We ran HSE on Ba2LaOsO6 [R-3, rhombohedral] and found that its cell volume V (hexagonal axes) is 470.4 Å³ and its number of formula units Z is 3.
We ran r²SCAN on Cs2Ti2O5 [C2/m, monoclinic] and found that its cell volume is 323.3 Å³ and its number of atoms in the cell is 18.
When Tl2AgRhH6 [P-3m1, trigonal] is calculated with LAK, the unit-cell volume is 155.5 Å³ and the number of atoms in the cell is 10.
We ran r²SCAN on Cr4C3 [C2/m, monoclinic] and found that its conventional cell volume (Z = 2) is 137.3 Å³.
We ran DFT-LDA on VS2 [P-3m1, trigonal] and found that its cell volume (3 atoms) is 46.59 Å³.
We ran PBE+D3(BJ) on HfSn2Se6 [C2/m] and found that its cell volume is 456.8 Å³ and its number of formula units Z is 2.
We ran DFT-LDA on B2 NiAl [Pm-3m] and found that its cell volume V (2 atoms) is 22.84 Å³ and its volume per atom is 11.42 Å³.
When Ru7Ir [P-6m2, hexagonal] is calculated with vdW-DF2, the unit cell volume is 119.7 Å³ and the number of atoms in the cell is 8.
When Mg4PbP2Sb2 [P4/mmm, tetragonal] is calculated with GGA-PBEsol, the cell volume V (9 atoms) is 237.5 Å³ and the volume per atom is 26.39 Å³.
We ran GGA-PBEsol on Pd4GeSi [P-6m2] and found that its unit cell volume is 85.41 Å³ and its number of atoms in the cell is 6.
We ran r²SCAN on In3SnO6 [R3, rhombohedral] and found that its cell volume V (hexagonal axes, Z = 3) is 391.5 Å³.
When Ga3InAsSb2P [Pm, monoclinic] is calculated with GGA-PBEsol, the unit cell volume is 208.9 Å³, the number of atoms in the cell is 8 and the volume per atom is 26.11 Å³.